* monoclinic Mg2HfTiN4 in P2/m: r2SCAN volume of the unit cell 83.76 Å³, number of formula units Z 1
* CeOCl in P4/nmm: PBE volume of the unit cell (6 atoms) 114.9 Å³
* NiCu2Al3 in Fmm2: PET-OMat-S (machine-learned potential) volume of the unit cell 328.0 Å³, number of atoms in the cell 24
* cubic Zr4MoPt in F-43m: r2SCAN volume of the unit cell 2042 Å³, number of formula units Z 16
* triclinic Sr2CdTcO6 in P-1: r2SCAN volume of the unit cell (10 atoms) 135.1 Å³
* rhombohedral Al in R-3m: MACE-MPA-0 (machine-learned potential) volume of the unit cell (hexagonal axes) 49.41 Å³, number of atoms in the cell 3
* cubic CaIn2O4 in Fd-3m: SevenNet-0+D3(BJ) (machine-learned potential) volume of the unit cell (56 atoms) 812.3 Å³
* rhombohedral TiSn3S8 in R-3m: PET-MAD-S 1.6 (machine-learned potential) volume of the unit cell (hexagonal axes) 823.4 Å³, number of atoms in the cell 36
* orthorhombic NaCoH4 in Imma: r2SCAN volume of the unit cell (24 atoms) 182.2 Å³
* GeScSbTe4 in I-4m2: PBE volume of the unit cell 436.6 Å³, number of formula units Z 2
* tetragonal SrCuIn2Sn in I4mm: LDA volume of the unit cell (Z = 2) 235.2 Å³, volume per atom 23.52 Å³
* tetragonal Cs3RbTe2Cl8Br4 in P-4m2: r2SCAN+SOC volume of the unit cell (18 atoms) 611.7 Å³
* SnGeS2 in Pmn21: rev-vdW-DF2 volume of the unit cell 181.3 Å³, number of formula units Z 2
* monoclinic Sn5Te6 in C2/m: r2SCAN+D3(BJ)-ATM volume of the unit cell 711.0 Å³, number of atoms in the cell 22
* ZnBeSnGeN4 in Pc: r2SCAN volume of the unit cell 178.9 Å³, number of atoms in the cell 16
* AuCuGe2 in P-3m1: PBE volume of the unit cell 72.03 Å³, number of formula units Z 1
* Mg2Cd2Te3Se in C2: PBEsol volume of the unit cell 512.0 Å³, number of formula units Z 2
* Si5Ge2Sn3 in R3m: GFN1-xTB (tight binding) volume of the unit cell (hexagonal axes) 762.4 Å³, number of formula units Z 3, volume per atom 25.41 Å³
* Ca2InTaO6 in P21/c: r2SCAN volume of the unit cell 249.6 Å³, number of formula units Z 2, volume per atom 12.48 Å³
* monoclinic Ba4PtPd in C2/m: PET-OMat-S (machine-learned potential) volume of the unit cell 565.2 Å³, number of atoms in the cell 12
* tetragonal LaY2Ni2B2N3 in I4/mmm: r2SCAN volume of the unit cell (Z = 2) 257.2 Å³, volume per atom 12.86 Å³
* K2SeBr3Cl3 in R-3m: r2SCAN+D3(BJ) volume of the unit cell (hexagonal axes) 1551 Å³, number of formula units Z 6, volume per atom 28.73 Å³
* rhombohedral Ge3Sn in R3m: PBE volume of the unit cell (hexagonal axes) 323.5 Å³, number of formula units Z 3
* orthorhombic HfTi2O in Cmmm: r2SCAN volume of the unit cell (Z = 2) 116.0 Å³, volume per atom 14.50 Å³
* SrMnRuP2 in P4/mmm: r2SCAN volume of the unit cell 383.8 Å³, number of atoms in the cell 20
* CrPt2 in I4/mmm: PBEsol volume of the unit cell (Z = 2) 83.76 Å³
* rhombohedral ordered CdSe0.4Te0.6 in R3m: PET-OMAD-S (machine-learned potential) volume of the unit cell (hexagonal axes, 30 atoms) 952.3 Å³
* orthorhombic BaSrCa2Sb2O in Imm2: MACE-MPA-0 (machine-learned potential) volume of the unit cell 419.9 Å³, number of formula units Z 2, volume per atom 29.99 Å³
* rhombohedral LiLuSi2O6 in R-3: r2SCAN volume of the unit cell (hexagonal axes, 30 atoms) 309.6 Å³, volume per atom 10.32 Å³
* K2ScSbTe4 in P2/m: r2SCAN volume of the unit cell 274.6 Å³, number of atoms in the cell 8
* rhombohedral Sc3Ga3WO12 in R3: CHGNet 0.3.0+D3(BJ) (machine-learned potential) volume of the unit cell (hexagonal axes, Z = 3) 620.9 Å³, volume per atom 10.89 Å³
* trigonal ordered Ge0.5Si0.5C in P3m1: SevenNet-l3i5 (machine-learned potential) volume of the unit cell 90.84 Å³, number of atoms in the cell 8